At the r²SCAN+rVV10 level, the K-Ba-Pb-Bi compound KBa3PbBi (Pmc2_1) shows a volume of the unit cell of 523.1 Å³ and a number of atoms in the cell of 12.

According to PET-OMAD-S+D3(BJ) (machine-learned potential), GaAlSb2 (gallium aluminum antimonide) (P-4m2) has a volume of the unit cell of 222.8 Å³, a number of atoms in the cell of 8 and a volume per atom of 27.85 Å³.

According to r²SCAN+rVV10, 2H-NbSe2 (P63/mmc) has a volume of the unit cell (Z = 2) of 135.7 Å³ and a volume per atom of 22.61 Å³.

According to PBEsol, the Ti-Mo-Ir compound Ti3MoIr2 (Cmmm) has a volume of the unit cell of 175.9 Å³, a number of formula units Z of 2 and a volume per atom of 14.65 Å³.

According to PBEsol+SOC, CsCl-type LaZn (Pm-3m) has a volume of the unit cell (2 atoms) of 50.17 Å³.

According to r2SCAN, the Ag-In compound Ag4In3 (I4/mmm) has a volume of the unit cell (Z = 2) of 281.6 Å³ and a volume per atom of 20.11 Å³.

According to PET-OMat-S (machine-learned potential), Fe4PtNi (P6/mmm) has a volume of the unit cell (6 atoms) of 67.74 Å³ and a volume per atom of 11.29 Å³.

According to PBEsol, the Ca-Zn-Sn compound Ca6Zn5Sn (Immm) has a volume of the unit cell of 581.2 Å³ and a number of formula units Z of 2.

At the LDA level, MoTaS4 (molybdenum tantalum sulfide) (Pmmn) shows a volume of the unit cell of 209.4 Å³ and a number of formula units Z of 2.

At the PBEsol level, TiO2 (titanium oxide) (P4_2/nmc) shows a volume of the unit cell of 57.99 Å³ and a number of atoms in the cell of 6.

According to r²SCAN+rVV10, Al3B5N6P2 (P3m1) has a volume of the unit cell (16 atoms) of 210.2 Å³ and a volume per atom of 13.14 Å³.

According to r2SCAN, La3CuO5 (lanthanum copper oxide) (Pm) has a volume of the unit cell (Z = 2) of 314.5 Å³.